{"compound": "CrLi2O4", "space_group": "Fddd", "method": "DFT-PBE", "total magnetic moment per atom [μB/atom]": 0.00}
{"compound": "Mg2Rh3Al2", "space_group": "R-3m", "method": "DFT-r2SCAN", "total magnetic moment per atom [μB/atom]": 0.00}
{"compound": "BrCl", "space_group": "Cmcm", "method": "r2SCAN+D4", "total magnetic moment per atom [μB/atom]": 0.00}
{"compound": "Heusler AlCu2Hf", "method": "DFT-r2SCAN", "total magnetic moment per atom [μB/atom]": 0.00}
{"compound": "As3KMn2Zn2", "space_group": "P4mm", "method": "DFT-HSE06", "total magnetic moment per atom [μB/atom]": 0.00}
{"compound": "Li2Rb2Te4Zr", "space_group": "C2/m", "method": "DFT-r2SCAN", "total magnetic moment per atom [μB/atom]": 0.00}
{"compound": "CuO3Tm", "space_group": "P63/mmc", "method": "DFT-r2SCAN", "remark": "4f moments left out", "total magnetic moment per atom [μB/atom]": 0.00}
{"compound": "BaRu2O6", "space_group": "Amm2", "method": "DFT-r2SCAN", "total magnetic moment per atom [μB/atom]": 0.00}
{"compound": "EuH2S2", "space_group": "P-3m1", "method": "r2SCAN+rVV10", "total magnetic moment per atom [μB/atom]": 1.40}
{"compound": "Zn3AlPS3", "space_group": "R3m", "method": "DFT-PBE", "total magnetic moment per atom [μB/atom]": 0.00}
{"compound": "LaIrZnGeSb", "space_group": "P4/nmm", "method": "DFT-r2SCAN", "total magnetic moment per atom [μB/atom]": 0.00}
{"compound": "CeO4Ti", "space_group": "I41/amd", "method": "DFT-PBE", "total magnetic moment per atom [μB/atom]": 0.00}